First-principles data

crystal	symmetry	case	functional	remark	result
AlSb(110) contacted by Zn	-	-	r2SCAN meta-GGA	-	energy per unit interface area 0.720 J m-2
γ-CuTi	P4/nmm	(001) surface plane	RPBE	-	O adsorption energy (RPBE) -1.043 eV
Ca2Zr3O8	C2/m	Li on Ca's site	DD-RSH-CAM	further charges may be stable	(-/0) charge transition level above the VBM 2.23 eV; (-/0) charge transition level below the CBM 4.79 eV
AlAs0.9375P0.0625/GaAs on GaAs(110)	-	-	HSE06 + SOC	-	CBO (second layer relative to the first layer) -0.066 eV; VBO (first layer relative to the second layer) -0.615 eV; calculated Eg(first layer) 1.986 eV; calculated Eg(second layer) 1.304 eV
C4CdHgN4Se4	I-4	-	r2SCAN meta-GGA	-	Cd-site Vzz 2.24 ×10²¹ V/m²; η of the EFG at Cd 0.00; η of the EFG at C 0.02; N-site Vzz -3.49 ×10²¹ V/m²; η of the EFG at N 0.48
Br4CuTl2	P4/mmm	-	r2SCAN+rVV10	-	Cu spin moment magnitude (with SOC) 0.46 μ_B
B2Ba2MgS6	C2/m	conduction electrons	HSE06 + SOC	-	thermoelectric power at 900 K and a carrier density of 1e+18 cm⁻³ -654 uV/K; thermoelectric power at 900 K and a carrier density of 1e+19 cm⁻³ -456 uV/K; thermoelectric power at 900 K and a carrier density of 1e+20 cm⁻³ -259 uV/K; thermoelectric power at 900 K and a carrier density of 1e+21 cm⁻³ -83 uV/K
CdZn15	P-6m2	-	r2SCAN meta-GGA	-	magnetic moment per atom 0.00 μB/atom
Ni2RhAu	P4/mmm	-	r2SCAN meta-GGA	-	unscreened Drude plasma energy 5.98 eV; smallest principal value of unscreened ħω_p 5.62 eV; plasmonic quality factor −ε1/ε2 at 633 nm 0.74; solar absorptance at zero transmittance 27 %; visible light transmittance of a 10 nm film 21 %; energy width ΔE of the hyperbolic window 0.00 eV
Cu3MoZr4	P4/mmm	-	r2SCAN meta-GGA	-	⟨q_Bader⟩(Zr) 1.21 e; ⟨q_Bader⟩(Mo) -1.20 e; ⟨q_Bader⟩(Cu) -1.21 e
CrF6Na	Pnma	(101) surface plane, F termination above 2 F and Na2Cr	r2SCAN+U	-	calculated surface gap 0.63 eV
C10H18AgN3O6	P-1	-	r2SCAN+rVV10	-	energy above hull (E_hull) 253 meV per atom; cohesive energy 4.39 eV per atom; mass per unit volume 1.93 g/cc
Mg5Mo3O30Sr10W2	C2/m	-	r2SCAN meta-GGA	-	energy above hull (E_hull) 0.0 meV per atom; cohesive energy 5.84 eV per atom; mass per unit volume 5.75 g/cc; formation energy per atom including spin-orbit coupling -2.944 eV per atom
AlCuSe4Zn2	I-42m	Zn(Cu), optimal growth conditions for forming the defect	r2SCAN with HSE06 band edges	-	charge-state +1 formation energy (EF at the VB maximum) -0.67 eV; charge-state 0 formation energy (EF at the VB maximum) 1.55 eV; charge-state -1 formation energy (EF at the VB maximum) 4.37 eV
SnTe2Y3	C2/c	-	r2SCAN+rVV10	-	Y–Sn nearest-neighbor distance 3.02 Å; Y–Te nearest-neighbor distance 3.09 Å
Mg6SSe5	C2/m	Va(Se), at (0, 0.33, 0), Wyckoff 4g, synthesis conditions most conducive to this defect	r2SCAN with HSE06 band edges	further charges may be stable	charge-state +2 formation energy (EF at the VB maximum) -2.83 eV; charge-state +1 formation energy (EF at the VB maximum) -0.70 eV; charge-state 0 formation energy (EF at the VB maximum) 1.61 eV